Formula; Space group; System; Functional; Remark; Result
Y3SbO3; C2/m, monoclinic; -; DFT (r2SCAN); -; static dielectric constant 24.5
CdAsP; I2_12_12_1, orthorhombic; -; DFT (r2SCAN); -; "isotropic shear modulus μ (Hill approximation) 25.32 GPa; VRH Young's modulus 64.64 GPa; VRH Poisson's ratio 0.276; longitudinal sound speed in the polycrystalline material 4.023 km/s; polycrystalline transverse sound velocity 2.237 km/s"
OsGa3; P42/mnm; Ge on Ga's site, site 8j at 0.35 0.35 0.27, in the growth that favours it most; r2SCAN with HSE06 band edges; -; "defect formation energy at the valence band maximum (q = +1) -0.52 eV; defect formation energy at the valence band maximum (q = 0) 0.62 eV"
RbCuInCl6; C2, monoclinic; -; r2SCAN+rVV10; -; "E_above_hull 36 meV atom⁻¹; cohesive energy 3.15 eV atom⁻¹; D_calc 3.08 g/cm3"
CoNbO3; R-3; -; PET-OMat-S (machine-learned potential); not the ground state; softest optical mode frequency at q = 0 (negative if unstable) 141.8 1/cm
Sc2Zr2CoNiZn2; I4mm, tetragonal; -; MS-B86bl; -; computed band-gap energy 0.00 eV
NbPt8; I4/mmm; -; DFT (r2SCAN); metallic, and in good metals electrons carry most of the heat; "B/G 3.06; speed of longitudinal sound waves 4.43 km/s; transverse wave speed c_T 2.11 km/s; mean sound velocity v_m 2.38 km/s; Debye temp. 284 K; minimal lattice thermal conductivity (k_min) 0.78 W m-1 K-1"
Mn5O8; C2/m; -; r2SCAN+U; -; net magnetic moment μ 0.00 μB/atom
brannerite-type CdV2O6; C2/m; N on O's site, site 4i at 0.33 0 0.87; r2SCAN with HSE06 band edges; -; (+2/+3) thermodynamic transition level below the conduction band edge 2.54 eV
RuSbTe; Pmn21; -; DFT (r2SCAN); -; bulk resistivity times mean free path along the axis where the product is largest 37.7 ×10⁻¹⁶ Ω m²
amorphous 41.4HfO2-18.3Al2O3-30.8SiO2-9.5ZrO2 (mol%); -; -; r2SCAN+rVV10; "a learned potential made the glass; this method failed its lab check; its conductivities tend to be low"; κ_AF at 600 K 0.929 W m-1 K-1
BaMg5Si3; Cmcm, orthorhombic; -; r2SCAN + spin-orbit coupling; The undoped crystal's own electrons and holes change the coefficient by 10 μV/K or more up to 10¹⁹ per cm³ at 300 K, up to 10²⁰ at 600 K and up to 10²⁰ at 900 K, and the second set's often at heavier doping and lower temperature too. Those values, of which some even have their sign reversed, hang on the overlap, and on giving electrons and holes the same relaxation time. r2SCAN can close a real gap. HSE06 gives these bands a gap of 0.07 eV; "σ/τ at zero doping and T = 300 K 3.0 ×10¹⁸ per Ω m s; σ/τ at zero doping and T = 600 K 7.8 ×10¹⁸ per Ω m s; σ/τ at zero doping and T = 900 K 14 ×10¹⁸ per Ω m s"
Al3GaN4; P3m1; -; DFT-LDA; -; cell volume per atom 10.4 Å³/atom
Ca5ZnPb3; P6_3/mcm, hexagonal; -; DFT (PBEsol); without LO-TO splitting; highest phonon wavenumber at q = 0 (without LO–TO splitting) 229 1/cm
HfRu(100) [Pm-3m] on a NdOCl(001) [P4/nmm] substrate; -; -; r2SCAN+rVV10; -; "shortest nearest-neighbor distance across the interface 2.56 Å; potential step due to the interface dipole 0.943 eV"
InAl2As2Sb; Pm; -; DFT (r2SCAN); without LO-TO splitting; highest phonon wavenumber at q = 0 (without LO–TO splitting) 354 1/cm
SiSeS; Cmmm, orthorhombic; at 300 kelvin; r2SCAN+rVV10; -; "v_median of heat carriers along the axis of largest κ 3.2 km/s; median lifetime of heat-carrying phonons along the direction of highest thermal conductivity 7.0 ps"
NiAs-type IrSn; -; -; DFT (r2SCAN); -; "rigidity modulus 62.8 GPa; tensile modulus 168 GPa; ν 0.34; D_calc 13.3 g/cm3; inverse volume compressibility 171 GPa; universal elastic anisotropy index 1.6"
Y2Pd4Ga3Sn; P-4m2; -; DFT (r2SCAN); -; "electron occupation of the 4p subshell per gallium atom 2.3; mean energy of the filled gallium 4p states measured from the Fermi level -2.99 eV; electron occupation of the 5s subshell per tin atom 1.2; mean energy of the filled tin 5s states measured from the Fermi level -7.99 eV; electron occupation of the 5p subshell per tin atom 2.7; mean energy of the filled tin 5p states measured from the Fermi level -3.49 eV"
rhombohedral B13C2; -; -; DFT (r2SCAN); -; "closest B–C contact distance 1.44 Å; NN B–B separation 1.76 Å"
V8Al; I4/mmm; (110) surface, 6.3 Å film; MACE-MPA-0 (machine-learned potential); -; γ_surf 2.66 J m⁻²
TaSeS; R3m, rhombohedral; -; r2SCAN+rVV10; -; "optical reflectivity R at 450 nm 31 %; optical reflectivity R at 550 nm 28 %; optical reflectivity R at 633 nm 28 %; optical reflectivity R at 650 nm 28 %"
Ca2AuSi; P2_1/m, monoclinic; -; DFT (r2SCAN); -; "ħω_p (intraband, unscreened) 2.64 eV; lowest of the three principal unscreened plasma energies 1.65 eV; lowest-energy plasmon 11.77 eV; −Re(ε)/Im(ε) at a wavelength of 633 nm 0.25; solar absorptance α_s (opaque) 50 %; daylight transmission at 10 nm thickness 38 %"
CdBeS2; Pna2_1, orthorhombic; -; DFT (r2SCAN); -; cell volume per atom 19.1 Å³/atom